DFT results

SrLu2H4O2 in I4/mmm / r2SCAN / holes' least distance to the next band, among the states near their edge 1.77 eV / hole mass in the lightest direction 0.40 mₑ / hole mass in the heaviest direction 0.44 mₑ / distance from the holes' edge to the other spin's 0.00 eV / holes' distance to the next band at their edge 1.93 eV